[BEEF-vdW] trigonal Ti2Ni4ZnAl (No. 164): volume of the conventional unit cell = 108.1 Å³, number of formula units Z = 1
[vdW-DF] cubic PbTiO3: cell volume = 64.41 Å³, number of atoms in the cell = 5
[PET-OMat-S+D3(BJ) (machine-learned potential)] K4ZnSb2 (R-3m): unit cell volume (hexagonal axes, Z = 3) = 864.0 Å³, volume per atom = 41.14 Å³
[HSE06+D3(BJ)] monoclinic HfZrTaTe6 (No. 8): unit cell volume = 475.5 Å³, number of formula units Z = 2
[PBEsol] trigonal ScAlAs2 (No. 156): volume of the unit cell = 101.6 Å³, number of atoms in the cell = 4, volume per atom = 25.41 Å³
[PBE] cubic Sm3Ni6Ga2 (No. 229): unit-cell volume (44 atoms) = 724.2 Å³
[r2SCAN+rVV10] AgRu (P-6m2): volume of the unit cell (2 atoms) = 30.34 Å³
[r2SCAN] tetragonal Au2Sn (No. 139): unit cell volume = 120.6 Å³, number of formula units Z = 2, volume per atom = 20.09 Å³
[r2SCAN] La6Pt13Ga4 (Im-3m): cell volume V (46 atoms) = 923.2 Å³
[r2SCAN+D3(BJ)-ATM] monoclinic Zr2S3Se (No. 12): unit cell volume (24 atoms) = 583.6 Å³
[r2SCAN] rhombohedral Ra2La2MgTi3O12 (No. 166): conventional cell volume (hexagonal axes) = 763.8 Å³, number of formula units Z = 3
[r2SCAN+rVV10] monoclinic Ga2Te2Se (No. 9): unit cell volume = 590.0 Å³, number of formula units Z = 4